PBEsol+DMFT run on monoclinic RbRuS2 (C2/c) finished: electronic specific heat coefficient C_el/T = 6.432 mJ/(mol K²)
PBEsol+DMFT run on tetragonal Pd4Ni (I4/mmm) finished: electronic specific heat coefficient C_el/T = 43.055 mJ/(mol K²)
PBEsol+DMFT run on trigonal Hf2ZrVN4 (P3m1) finished: electronic specific heat coefficient C_el/T = 15.104 mJ/(mol K²)
PBEsol+DMFT run on cubic CoGaGe (F-43m) finished: electronic specific heat coefficient C_el/T = 5.547 mJ/(mol K²)
PBEsol+DMFT run on orthorhombic ZrNiSn (zirconium nickel stannide) (Cmcm) finished: electronic specific heat coefficient C_el/T = 5.868 mJ/(mol K²)
PBEsol+DMFT run on hexagonal WRh3 (P6_3/mmc) finished: electronic specific heat coefficient C_el/T = 7.928 mJ/(mol K²)
PBEsol+DMFT run on tetragonal TaTi2Ru3 (P4/mmm) finished: electronic specific heat coefficient C_el/T = 8.352 mJ/(mol K²)
PBEsol+DMFT run on monoclinic MoVPtWSe8 (P2) finished: electronic specific heat coefficient C_el/T = 14.41 mJ/(mol K²)
PBEsol+DMFT run on tetragonal CuCo3Al2 (P4/mmm) finished: electronic specific heat coefficient C_el/T = 17.598 mJ/(mol K²)
PBEsol+DMFT run on beta-chromium heminitride (Cr2N), -2.4% uniaxial strain along [0001], other dimensions held finished: electronic specific heat coefficient C_el/T = 11.064 mJ/(mol K²)
PBEsol+DMFT run on hexagonal Zr6PdSe2 (P-62m) finished: electronic specific heat coefficient C_el/T = 11.529 mJ/(mol K²)
PBEsol+DMFT run on FeCo4 (P-3m1) finished: electronic specific heat coefficient C_el/T = 58.80 mJ/(mol K²)
PBEsol+DMFT run on orthorhombic NbV2P (Cmcm), -3% biaxial strain in the (001) plane finished: electronic specific heat coefficient C_el/T = 5.532 mJ/(mol K²)
PBEsol+DMFT run on orthorhombic Mo2Ir3Co3 (Amm2) finished: electronic specific heat coefficient C_el/T = 29.032 mJ/(mol K²)
PBEsol+DMFT run on WMoGe2Si2 (P4/mmm), (110) surface, 9.2 Å film finished: electronic specific heat coefficient C_el/T = 8.358 mJ/(mol K²)
PBEsol+DMFT run on tetragonal Co2AgAl2 (I4/mmm) finished: electronic specific heat coefficient C_el/T = 35.425 mJ/(mol K²)
PBEsol+DMFT run on trigonal Ni4Bi3PTe4 (P3m1) finished: electronic specific heat coefficient C_el/T = 13.69 mJ/(mol K²)
PBEsol+DMFT run on tetragonal VAu (P4/nmm), at 16 GPa finished: electronic specific heat coefficient C_el/T = 13.472 mJ/(mol K²)
PBEsol+DMFT run on Zr2Ti3VO2 (Imm2), -1.2% uniaxial strain along [010] finished: electronic specific heat coefficient C_el/T = 15.856 mJ/(mol K²)
PBEsol+DMFT run on tetragonal Fe4IrGa5 (P4/mmm) finished: electronic specific heat coefficient C_el/T = 51.83 mJ/(mol K²)
PBEsol+DMFT run on tetragonal CaNiAsN(100) (P4/nmm), 7.3 Å film finished: electronic specific heat coefficient C_el/T = 2.876 mJ/(mol K²)
PBEsol+DMFT run on tetragonal Ni4Au5 (I4/mmm) finished: electronic specific heat coefficient C_el/T = 55.836 mJ/(mol K²)
PBEsol+DMFT run on Ta2TiSiC4 (P3m1), P3m1 order with 40% unlike pairs finished: electronic specific heat coefficient C_el/T = 10.456 mJ/(mol K²)
PBEsol+DMFT run on cubic WMoNiAl (F-43m), on the lattice of TaMoNiAl finished: electronic specific heat coefficient C_el/T = 9.728 mJ/(mol K²)